Calculated properties

Pm-3m RuAl(110) on I4/mcm Mo5Si3(110) / r²SCAN+rVV10 / ideal work of separation 4.65 J/m^2 / d_min (film–substrate) 2.41 Å / CPD 0.279 eV